{"formula": "Y2Pd3Al5 intermetallic", "sg": "Cmc21, orthorhombic", "xc": "r²SCAN", "per-atom electron population of the occupied Y(4d) states": 2.2, "DOS-weighted average of E − E_F over occupied Y 4d states [eV]": -2.41, "per-atom electron population of the occupied Pd(4d) states": 9.3, "DOS-weighted average of E − E_F over occupied Pd 4d states [eV]": -3.89, "per-atom electron population of the occupied Al(3p) states": 2.2, "DOS-weighted average of E − E_F over occupied Al 3p states [eV]": -2.96}
{"formula": "Tl3ErSb2S6", "sg": "C2/m", "xc": "r2SCAN+rVV10", "per-atom electron population of the occupied Sb(5p) states": 2.2, "per-atom electron population of the occupied S(3p) states": 4.6, "mean energy of the filled sulfur 3p states measured from the valence band edge [eV]": -2.62}